Computed values

monoclinic Cd₃Ga₃As₃SeS₂ in Cm was studied in r²SCAN, where its unit cell volume (24 atoms) equals 586.2 Å³.
α-quartz SiO2 in P3221 was studied in PET-OMat-S (machine-learned potential), where its unit cell volume equals 119.6 Å³ and its number of formula units Z equals 3.
orthorhombic GeTeS in I2₁2₁2₁ was studied in r²SCAN+rVV10, where its unit cell volume (12 atoms) equals 349.9 Å³.
In5GaAl2N4As4 in Pm was studied in r²SCAN, where its unit cell volume equals 312.2 Å³ and its number of atoms in the cell equals 16.
trigonal TaMo₄CN₄ in P3m1 was studied in SevenNet-0 (machine-learned potential), where its unit cell volume equals 104.6 Å³ and its number of formula units Z equals 1.
Within r²SCAN, tetragonal Ti₂W₂Rh in I4/mmm is found to have a unit cell volume (10 atoms) of 153.9 Å³.
Within GGA-PBEsol, anti-CdI2-type tantalum hemicarbide is found to have a unit cell volume (3 atoms) of 40.92 Å³.
Within GGA-PBEsol, hexagonal MgZrAg in P6₃/mmc is found to have a unit cell volume of 114.8 Å³ and a number of formula units Z of 2.
ZnHgSe2 in Cm was studied in vdW-DF2, where its unit cell volume equals 475.1 Å³ and its number of atoms in the cell equals 16.
FrPdO2 in Cmcm was studied in HSE, where its unit cell volume (Z = 4) equals 408.9 Å³.
monoclinic InZr₂Te₄ in P2/m was studied in r²SCAN, where its unit cell volume (7 atoms) equals 238.6 Å³.
Y3Ga9Al2 in Immm was studied in r²SCAN, where its unit cell volume (28 atoms) equals 525.3 Å³.